* VRuSi in F-43m, #216: DFT-LDA cell volume V (12 atoms) 177.3 Å³
* S in Pbam, #55: PBE+D3(BJ) cell volume V 81.14 Å³, number of atoms in the cell 4
* Cu2InGaS4 in I-4: r²SCAN+rVV10 cell volume V 314.1 Å³, number of atoms in the cell 16
* LiPmTe2 in R-3m, #166: HSE cell volume V (hexagonal axes, 12 atoms) 358.7 Å³
* L12 Pd3Fe in Pm-3m, #221: SevenNet-l3i5 (machine-learned potential) cell volume V (Z = 1) 59.22 Å³
* fluorite-type CoSi2: GGA-PBE cell volume V 153.9 Å³, number of formula units Z 4, volume per atom 12.82 Å³
* Ti2SiGe in Pmma: PW91 cell volume V (8 atoms) 140.9 Å³
* ZrTiNbSb in I4/mmm: r²SCAN+SOC cell volume V (16 atoms) 314.6 Å³, volume per atom 19.66 Å³